{"formula": "interface between Cu(111) and anti-anatase-type Mo₂N(001)", "xc": "r2SCAN+rVV10", "ideal work of separation [J m⁻²]": 3.00, "work of adhesion Wad (at most 2γ_metal) [J m⁻²]": 3.00, "Young's contact angle [°]": 52, "separation between the metal and substrate slabs [angstrom]": 2.26}
{"formula": "LiBr(100) [Fm3̄m]/SrMoO₄(001) [I4₁/a] interface", "xc": "r2SCAN+rVV10", "ideal work of separation [J m⁻²]": 0.712, "minimum distance across the interface d_min [angstrom]": 2.00, "interface dipole [eV]": 0.511}
{"formula": "MgO(100) [Fm3̄m]/Sr₃SiO₅(101) [P4/ncc] interface", "xc": "r2SCAN+rVV10", "ideal work of separation [J m⁻²]": 0.961, "minimum distance across the interface d_min [angstrom]": 2.00, "interface dipole [eV]": 0.218}
{"formula": "ZnS(100) [F4̄3m]/TmOI(001) [P4/nmm] interface", "xc": "r2SCAN+rVV10", "ideal work of separation [J m⁻²]": 0.352, "minimum distance across the interface d_min [angstrom]": 3.32, "interface dipole [eV]": 0.728}
{"formula": "P42/mnm TiO2(100) on I41/a NbO2(100)", "xc": "r2SCAN+rVV10", "ideal work of separation [J m⁻²]": 1.13, "minimum distance across the interface d_min [angstrom]": 1.97, "interface dipole [eV]": 1.39}
{"formula": "interface between Au(001) and orthorhombic perovskite-type YAlO₃(001)", "xc": "r2SCAN+rVV10", "remark": "this method failed a lab check: a work of adhesion's change between two substrates", "ideal work of separation [J m⁻²]": 1.02, "work of adhesion Wad (at most 2γ_metal) [J m⁻²]": 1.02, "Young's contact angle [°]": 105}
{"formula": "AlInAs₂(100) [P4̄m2] [zincblende (110)]/CuI(110) [F4̄3m] interface", "xc": "r2SCAN+rVV10", "work of separation W_sep [J m⁻²]": 1.02, "closest atomic contact across the interface [angstrom]": 2.32, "interface dipole [eV]": 0.32}
{"formula": "MoP₂(010) [Cmc2₁]/Ru(101̄0) [P6₃/mmc] interface", "xc": "r2SCAN+rVV10", "ideal work of separation [J m⁻²]": 3.76, "minimum distance across the interface d_min [angstrom]": 2.19, "contact potential difference (CPD) [eV]": 0.00503}
{"formula": "Ti₂AlN(0001) [P6₃/mmc]/BaHI(001) [P4/nmm] interface", "xc": "r2SCAN+rVV10", "remark": "this method failed a lab check: work of separation", "ideal work of separation [J m⁻²]": 0.943}
{"formula": "Li₂S(110) [Fm3̄m]/InP(110) [F4̄3m] interface", "xc": "r2SCAN+rVV10", "ideal work of separation [J m⁻²]": 1.16, "minimum distance across the interface d_min [angstrom]": 2.52, "interface dipole [eV]": -1.10}
{"formula": "interface between CuZn(110) and CrB-type TaB(101)", "xc": "r2SCAN+rVV10", "ideal work of separation [J m⁻²]": 3.45, "work of adhesion Wad (at most 2γ_metal) [J m⁻²]": 3.23, "Young's contact angle [°]": 0, "separation between the metal and substrate slabs [angstrom]": 1.45}
{"formula": "CaAg(010) [Cmcm]/Ca(111) [Fm3̄m] interface", "xc": "r2SCAN+rVV10", "ideal work of separation [J m⁻²]": 0.933, "minimum distance across the interface d_min [angstrom]": 3.40, "contact potential difference (CPD) [eV]": -0.265}
{"formula": "FeAl₆(001) [Cmcm]/LaScO₃(001) [Pnma] interface", "xc": "r2SCAN+rVV10", "remark": "this method failed a lab check: work of separation", "ideal work of separation [J m⁻²]": 1.51}
{"formula": "BaHI(001) [P4/nmm]/MgCO₃(101̄4) [R3̄c] interface", "xc": "r2SCAN+rVV10", "ideal work of separation [J m⁻²]": 0.28, "minimum distance across the interface d_min [angstrom]": 3.14, "interface dipole [eV]": -0.12}
{"formula": "PdCoO₂(011̄2) [R3̄m]/SiSe₂(010) [Ibam] interface", "xc": "r2SCAN+rVV10", "remark": "this method failed a lab check: work of separation", "ideal work of separation [J m⁻²]": 0.56}
{"formula": "Pnma Bi2S3(100) on R-3m SmSI(0001)", "xc": "r2SCAN+rVV10", "ideal work of separation [J m⁻²]": 0.182, "minimum distance across the interface d_min [angstrom]": 3.66, "interface dipole [eV]": 0.156}